Computed values

[r2SCAN+rVV10] Ir(111) on Al2O3(100) (β-gallia structure) (remark: this method failed a lab check: a work of adhesion's change between two substrates): work of separation = 0.70 J/m^2, work of adhesion (lesser of the work of separation and twice the metal surface energy) = 0.70 J/m^2, contact angle = 139 degrees